Calculated properties

Fe3Ge2 (space group P-6m2, No. 187) by DFT-r2SCAN → average Bader volume of Fe 11.7 Å^3, average Bader volume of Ge 16.9 Å^3
K2Te2O5 (space group P2_1/c, No. 14) by DFT-r2SCAN → average Bader volume of K 19.3 Å^3, average Bader volume of Te 19.8 Å^3, average Bader volume of O 16.7 Å^3
EuRu2Ge2 (space group I4/mmm, No. 139) by DFT-r2SCAN → average Bader volume of Eu 18.9 Å^3, average Bader volume of Ru 19.2 Å^3, average Bader volume of Ge 17.6 Å^3
C12H21CuN2Si (space group P-1, No. 2) by r2SCAN+rVV10 → average Bader volume of N 12.2 Å^3, average Bader volume of H 6.9 Å^3, average Bader volume of Cu 19.0 Å^3, average Bader volume of Si 3.9 Å^3, average Bader volume of C 10.5 Å^3
Na2CaBiH (space group P4/mmm) by DFT-r2SCAN → average Bader volume of Na 10.1 Å^3, average Bader volume of Ca 16.0 Å^3, average Bader volume of Bi 61.1 Å^3, average Bader volume of H 15.4 Å^3
PdZn3 (space group I4/mmm, No. 139) by DFT-r2SCAN → average Bader volume of Pd 17.6 Å^3, average Bader volume of Zn 12.6 Å^3
ScHfRuAl (space group P4mm, No. 99) by DFT-r2SCAN → average Bader volume of Sc 11.0 Å^3, average Bader volume of Hf 14.9 Å^3, average Bader volume of Ru 23.5 Å^3, average Bader volume of Al 21.6 Å^3
WPd6Au (space group P4/mmm) by DFT-r2SCAN → average Bader volume of W 13.6 Å^3, average Bader volume of Pd 15.0 Å^3, average Bader volume of Au 17.9 Å^3
Sn4Te3S (space group R-3m, No. 166) by r2SCAN+rVV10 → average Bader volume of Sn 24.7 Å^3, average Bader volume of Te 37.0 Å^3, average Bader volume of S 27.0 Å^3
Ba10Sr6Ca (space group P-31m, No. 162) by DFT-r2SCAN → average Bader volume of Ba 59.3 Å^3, average Bader volume of Sr 65.9 Å^3, average Bader volume of Ca 83.8 Å^3
YZr2Cu (space group P4mm) by DFT-r2SCAN → average Bader volume of Y 19.4 Å^3, average Bader volume of Zr 23.5 Å^3, average Bader volume of Cu 22.3 Å^3
La5Se5S (space group C2/m) by r2SCAN+rVV10 → average Bader volume of La 22.9 Å^3, average Bader volume of Se 36.5 Å^3, average Bader volume of S 29.4 Å^3
C15H8F2O (space group Pmn21) by r2SCAN+rVV10 → average Bader volume of C 10.6 Å^3, average Bader volume of H 6.4 Å^3, average Bader volume of O 20.1 Å^3, average Bader volume of F 16.8 Å^3
HfCu4In (space group F-43m, No. 216) by DFT-r2SCAN → average Bader volume of Hf 14.6 Å^3, average Bader volume of Cu 13.3 Å^3, average Bader volume of In 18.2 Å^3
Ca2PdInO6 (space group P2_1/c, No. 14) by DFT-r2SCAN → average Bader volume of Ca 11.4 Å^3, average Bader volume of Pd 10.4 Å^3, average Bader volume of In 11.2 Å^3, average Bader volume of O 12.9 Å^3
Pt2ZnGa3 (space group Pmc2_1, No. 26) by DFT-r2SCAN → average Bader volume of Pt 21.1 Å^3, average Bader volume of Zn 12.3 Å^3, average Bader volume of Ga 12.8 Å^3